| crystal | symmetry | theory | result |
|---|---|---|---|
| Ir2CrGe | I4/mmm | r²SCAN + spin-orbit coupling | magnetocrystalline anisotropy K -15.3 MJ/m³; MCA energy -5.3 meV per magnetic atom |
| C9H9NO3 | P-1 | r²SCAN+rVV10 | electron effective mass 3.70 m₀ |
| C12H11NO3 | P-1 | r²SCAN+rVV10 | electron effective mass 6.40 m₀ |
| tritin tetroxide | P21/c | r²SCAN+rVV10 | E_exf 25.7 meV/Å^2 |
| HfCoZn | P-62m | r2SCAN meta-GGA | magnetic moment 0.06 μB per atom |
| PtInS4 | P-1 | r²SCAN+rVV10 | formation enthalpy -0.48 eV/atom |
| Ta2Si3As | P4/nmm | r2SCAN meta-GGA | shear elastic modulus 117 GPa; Young's modulus 287 GPa |
| TaCoSe5 | Cmcm | PBEsol+DMFT | largest lasting magnetic moment of any d shell in the paramagnetic regime 0.247 μ_B; largest instantaneous d-shell magnetic moment 1.377 μ_B; quasiparticle mass enhancement factor m*/mb 1.175 |